First-principles data

* Bi1 In1 Nb6 (Pm-3): PET-OMAD-S (machine-learned potential) unit cell volume (8 atoms) 147.9 Å³
* B4 Cr1 (Immm): PBEsol unit cell volume 72.77 Å³, number of formula units Z 2, volume per atom 7.277 Å³
* Ca1 Rh1 Zn1 (Imma): LDA unit cell volume (12 atoms) 202.7 Å³
* Cu1 F6 Fr1 Ga1 (Imma): r²SCAN unit cell volume (36 atoms) 552.2 Å³
* Ag1 Sc1 Y1 Zn1 (F-43m): r²SCAN unit cell volume (Z = 4) 341.4 Å³, volume per atom 21.34 Å³
* vistepite (Mn4SnH2Si4B2O18): r2SCAN+U unit cell volume 341.0 Å³, number of atoms in the cell 31
* Ba1 Cu1 La1 S2 Te1 (Cmcm): PET-MAD-S 1.6 (machine-learned potential) unit cell volume (24 atoms) 716.4 Å³
* A15 Cr3Si: r²SCAN unit cell volume (8 atoms) 89.91 Å³, volume per atom 11.24 Å³
* Ca17HgSb6(BO3)6 (P31m): r2SCANh unit cell volume 881.3 Å³, number of formula units Z 1
* KNaBeCl4 (P21/m): r2SCAN+rVV10 unit cell volume 326.9 Å³, number of atoms in the cell 14
* Fe1 Sc1 (R-3m): r²SCAN unit cell volume (hexagonal axes) 3562 Å³, number of formula units Z 105, volume per atom 16.96 Å³
* Mo3 Nb3 Ti2 (Pmm2): PBE unit cell volume 133.9 Å³, number of formula units Z 1